Calculated properties

With r2SCAN+U, we obtain for LuCr4Am3O12 (space group Pm) a magnetic moment of 0.0 μB per atom.